Computed values

Crystal	Symmetry	Theory	Result
Pt5Ge	C2/m	MACE-MPA-0 (machine-learned potential)	unit cell volume 375.8 Å³; number of formula units Z 4
HfAu3	R-3m	DFT-PBEsol	unit cell volume (hexagonal axes) 644.4 Å³; number of atoms in the cell 36; volume per atom 17.90 Å³
GeH4	C2221	r2SCAN+D4	unit cell volume 245.8 Å³; number of atoms in the cell 20
Y2RuNi	P4/mmm	DFT-r2SCAN	unit cell volume (Z = 1) 77.43 Å³
SrO2	I4/mmm	r2SCAN+D3	unit cell volume (Z = 2) 82.50 Å³
rocksalt BaS	Fm-3m	DFT-PBE	unit cell volume (Z = 4) 269.1 Å³
BaCo2Ga5	Immm	DFT-r2SCAN	unit cell volume 298.0 Å³; number of atoms in the cell 16
YLuAu6	Pmm2	PET-OMat-S (machine-learned potential)	unit cell volume 158.0 Å³; number of formula units Z 1